When Ba4 Cu3 O9 Sc1 [#223] is calculated with DFT (r2SCAN), the averaged Ba self-IFC is 117 N/m, the averaged Cu self-IFC is 257 N/m, the averaged Sc self-IFC is 198 N/m and the averaged O self-IFC is 134 N/m. We ran DFT (r2SCAN) on La3 Ni7 Rh2 [#166] and found that its local magnetic moment on Rh is 0.44 μB.